First-principles data

Calculations on In2S3 in I4_1md, No. 109 with r²SCAN+rVV10 yield a hydrostatic piezoelectric strain constant of 3.2 pC/N, a lowest eigenvalue of the piezoelectric strain tensor d_3jk (field along polar axis 3) of -4.4 pC/N, a largest shear component of the piezoelectric tensor dij of 13.0 pC/N and a maximum thickness-shear electromechanical coupling coefficient k² of 3.5 %.